Simulation summary

## rhombohedral erbium oxyfluoride
r2SCAN results
elastic constant C11: 266 GPa
elastic constant C12: 115 GPa
elastic constant C13: 111 GPa
elastic constant C33: 234 GPa
elastic constant C44: 91.7 GPa
elastic constant C14: 30.2 GPa

## ordered Rb₀.₂₅K₀.₇₅Br [Cmmm]
r2SCAN+rVV10 results
Rb 4p orbital occupancy per atom: 6.0
Rb 4p-band center vs. VBM (occupied states): -8.65 eV
K 3p orbital occupancy per atom: 6.0
K 3p-band center vs. VBM (occupied states): -11.46 eV
Br 4p orbital occupancy per atom: 5.8
Br 4p-band center vs. VBM (occupied states): -0.47 eV

## glassy Sb–Se–S (31 at.% Sb, 56 at.% Se and 13 at.% S)
r2SCAN+rVV10 results
remark: a learned potential made the glass; its conductivities tend to be high
minimum thermal conductivity κ_min at 300 K from the Cahill model: 0.27 W/(m K)
high-temperature k_min from the Cahill model: 0.28 W/(m K)
longitudinal sound velocity: 2.29 km s⁻¹
transverse sound speed c_T: 1.22 km s⁻¹

## Hf₄Fe₃Rh [P4/mmm]
PBEsol results
remark: without LO-TO splitting
highest-frequency Γ mode without LO–TO splitting: 228 cm⁻¹